formula; space group; theory; remark; result
CN; Pnnm; HSE06; -; "cell volume V 48.63 Å³; number of formula units Z 4; volume per atom 6.079 Å³"
NaBrF; I4/mmm; HSE06; -; "conventional cell volume 238.7 Å³; number of formula units Z 4"
Zn5S3Te2; R3m; LDA; -; "cell volume (hexagonal axes) 660.0 Å³; number of formula units Z 3"
1T-zirconium(IV) selenide; P-3m1; r²SCAN+D4; -; cell volume (3 atoms) 78.18 Å³
germanium(II) fluoride; Pnma; PBE; doubtful; unit cell volume (Z = 4) 211.7 Å³
CaZrP2O8; C2/m; BEEF-vdW; -; unit cell volume (24 atoms) 328.7 Å³
GaOBr; Pmmn; rVV10; -; "cell volume V 109.6 Å³; number of atoms in the cell 6; volume per atom 18.27 Å³"
Sn6SSeTe4; P3m1; rVV10; -; "unit cell volume 379.5 Å³; number of atoms in the cell 12"